With r²SCAN+U+rVV10, we obtain for CoCl2·H2O (Pna2_1, orthorhombic) a maximum sphere-projected spin moment of 2.55 Bohr magnetons, a splitting between spin-up and spin-down bands averaged over the top 1 eV of filled states of 0.007 eV, an average spin splitting within 1 eV above the conduction band minimum of 0.00 eV and a relative energy of the lowest-lying non-altermagnetic spin structure (lowest altermagnet taken as zero) of 0.1 meV per magnetic atom.

Calculations on Sr3YCrO6 (R-3c, rhombohedral) with r²SCAN+U yield a maximum sphere-projected spin moment of 2.42 Bohr magnetons, a splitting between spin-up and spin-down bands averaged over the top 1 eV of filled states of 0.003 eV, an average spin splitting within 1 eV above the conduction band minimum of 0.011 eV and a relative energy of the lowest-lying non-altermagnetic spin structure (lowest altermagnet taken as zero) of 0.4 meV per magnetic atom.

Calculations on Ba2SrPuO6 (P2_1/c, monoclinic) with r²SCAN+U yield a maximum sphere-projected spin moment of 2.13 Bohr magnetons and a relative energy of the lowest-lying non-altermagnetic spin structure (lowest altermagnet taken as zero) of -1.6 meV per magnetic atom.

With r²SCAN+U, we obtain for Rb2NpSi3O9 (P63/m) a maximum sphere-projected spin moment of 2.62 Bohr magnetons, a splitting between spin-up and spin-down bands averaged over the top 1 eV of filled states of 0.001 eV, an average spin splitting within 1 eV above the conduction band minimum of 0.00 eV and a relative energy of the lowest-lying non-altermagnetic spin structure (lowest altermagnet taken as zero) of 0.0 meV per magnetic atom.

With r²SCAN+rVV10, we obtain for LiSrGdTe3 (Cmcm, orthorhombic) a maximum sphere-projected spin moment of 7.03 Bohr magnetons and a relative energy of the lowest-lying non-altermagnetic spin structure (lowest altermagnet taken as zero) of -0.5 meV per magnetic atom.

Calculations on NiCo3O8 (C2/m, monoclinic) with r²SCAN+U yield a maximum sphere-projected spin moment of 1.03 Bohr magnetons.

With r²SCAN+U, we obtain for BaCaMnF7 (P2_1/c, monoclinic) a maximum sphere-projected spin moment of 3.26 Bohr magnetons and a relative energy of the lowest-lying non-altermagnetic spin structure (lowest altermagnet taken as zero) of 0.0 meV per magnetic atom.

With r²SCAN+U, we obtain for RbCo(SO4)2 (P-1) a maximum sphere-projected spin moment of 3.05 Bohr magnetons.

Calculations on CsGdFeO3 (P2_1/m, monoclinic) with r²SCAN+U yield a maximum sphere-projected spin moment of 6.85 Bohr magnetons and a relative energy of the lowest-lying non-altermagnetic spin structure (lowest altermagnet taken as zero) of -12 meV per magnetic atom.

With r²SCAN, we obtain for UPt2 (Cmcm, orthorhombic) a maximum sphere-projected spin moment of 1.90 Bohr magnetons.

Calculations on SrRhOsO6 (P312) with r²SCAN yield a maximum sphere-projected spin moment of 0.48 Bohr magnetons.

With r²SCAN+U, we obtain for MnCr2Ti3(PO4)6 (P1, triclinic) a maximum sphere-projected spin moment of 4.13 Bohr magnetons.